Calculated properties

MgRh6Si4 (space group P-6m2) by r2SCAN -> net magnetic moment μ 0.00 μB per atom
radium carbonate (space group P6<sub>3</sub>mc, #186) by HSE06 -> net magnetic moment μ 0.00 μB per atom
Zr<sub>3</sub>HgAl (space group Cmmm, #65) by PBEsol -> net magnetic moment μ 0.00 μB per atom
CaMg<sub>5</sub>Te<sub>2</sub>O<sub>12</sub> (space group P1, #1) by r2SCAN -> net magnetic moment μ 0.00 μB per atom
LaRe2Ni9 (space group R-3m) by r2SCAN -> net magnetic moment μ 0.30 μB per atom
CaAuGa (space group Pnma) by PBE -> net magnetic moment μ 0.00 μB per atom
Cs<sub>2</sub>RbIrCl<sub>6</sub> (space group Fm-3m, #225) by r2SCAN+rVV10 -> net magnetic moment μ 0.00 μB per atom
Tl<sub>2</sub>HgSiTe<sub>4</sub> (space group I-42m, #121) by HSEsol -> net magnetic moment μ 0.00 μB per atom
KNa4Cl5 (space group P63/mmc) by r2SCAN+rVV10 -> net magnetic moment μ 0.00 μB per atom
Sm(OH)<sub>2</sub>Br (space group P2<sub>1</sub>/m, #11) by vdW-DF-cx (remark: 4f moments left out) -> net magnetic moment μ 0.00 μB per atom
Ag2Hg3S4 (space group Pban) by r2SCAN+rVV10 -> net magnetic moment μ 0.00 μB per atom
Cr4ReB3 (space group I4/mcm) by r2SCAN -> net magnetic moment μ 0.00 μB per atom